DFT results

We ran DFT-r2SCAN on La2Ni5Zn2 in R-3m and found that its interband imaginary permittivity ε″ at 3 eV is 14 and its interband imaginary permittivity ε″ at 5 eV is 6.8.
When orthorhombic PdTi4C2 in Cmcm, orthorhombic is calculated with DFT-r2SCAN, the interband imaginary permittivity ε″ at 3 eV is 15 and the interband imaginary permittivity ε″ at 5 eV is 9.9.
We ran DFT-r2SCAN on orthorhombic Ti6C4Bi in Cmcm, orthorhombic and found that its interband imaginary permittivity ε″ at 0.5 eV is 60, its interband imaginary permittivity ε″ at 0.75 eV is 38, its interband imaginary permittivity ε″ at 1 eV is 26, its interband imaginary permittivity ε″ at 1.25 eV is 21, its interband imaginary permittivity ε″ at 1.5 eV is 19 and its interband imaginary permittivity ε″ at 2 eV is 17.
When cubic Sn2La6CN in Fm-3m, cubic is calculated with DFT-r2SCAN, the interband imaginary permittivity ε″ at 0.5 eV is 1.5, the interband imaginary permittivity ε″ at 0.75 eV is 22, the interband imaginary permittivity ε″ at 1 eV is 30, the interband imaginary permittivity ε″ at 1.25 eV is 13, the interband imaginary permittivity ε″ at 1.5 eV is 7.6 and the interband imaginary permittivity ε″ at 2 eV is 13.
When BaCu4Sb2 in R-3m is calculated with DFT-r2SCAN, the interband imaginary permittivity ε″ at 0.5 eV is 17, the interband imaginary permittivity ε″ at 0.75 eV is 11, the interband imaginary permittivity ε″ at 1 eV is 9.4, the interband imaginary permittivity ε″ at 1.25 eV is 8.1, the interband imaginary permittivity ε″ at 1.5 eV is 10 and the interband imaginary permittivity ε″ at 2 eV is 16.
When hexagonal Zr5Si4 in P6_3/mcm, hexagonal is calculated with DFT-r2SCAN, the interband imaginary permittivity ε″ at 3 eV is 15 and the interband imaginary permittivity ε″ at 5 eV is 12.
When tetragonal Pt6RhHf in P4/mmm, tetragonal is calculated with DFT-r2SCAN, the interband imaginary permittivity ε″ at 3 eV is 17 and the interband imaginary permittivity ε″ at 5 eV is 9.1.
When LaCoGaN in P4/nmm is calculated with DFT-r2SCAN, the interband imaginary permittivity ε″ at 0.5 eV is 19, the interband imaginary permittivity ε″ at 0.75 eV is 30, the interband imaginary permittivity ε″ at 1 eV is 30, the interband imaginary permittivity ε″ at 1.25 eV is 26, the interband imaginary permittivity ε″ at 1.5 eV is 21 and the interband imaginary permittivity ε″ at 2 eV is 13.
When orthorhombic Zn3CuY in Cmcm, orthorhombic is calculated with DFT-r2SCAN, the interband imaginary permittivity ε″ at 0.5 eV is 78, the interband imaginary permittivity ε″ at 0.75 eV is 44, the interband imaginary permittivity ε″ at 1 eV is 25, the interband imaginary permittivity ε″ at 1.25 eV is 18, the interband imaginary permittivity ε″ at 1.5 eV is 11 and the interband imaginary permittivity ε″ at 2 eV is 6.1.
We ran DFT-r2SCAN on tetragonal ZnAg2Y3 in P4/mmm, tetragonal and found that its interband imaginary permittivity ε″ at 3 eV is 6.9 and its interband imaginary permittivity ε″ at 5 eV is 4.7.
We ran DFT-r2SCAN on orthorhombic ordered IrGa0.5Al1.5 in Pmc2_1, orthorhombic and found that its interband imaginary permittivity ε″ at 0.5 eV is 16, its interband imaginary permittivity ε″ at 0.75 eV is 11, its interband imaginary permittivity ε″ at 1 eV is 11, its interband imaginary permittivity ε″ at 1.25 eV is 11, its interband imaginary permittivity ε″ at 1.5 eV is 9.4 and its interband imaginary permittivity ε″ at 2 eV is 11.
We ran DFT-r2SCAN on tetragonal RuW8 in I4/mmm, tetragonal and found that its interband imaginary permittivity ε″ at 3 eV is 21 and its interband imaginary permittivity ε″ at 5 eV is 17.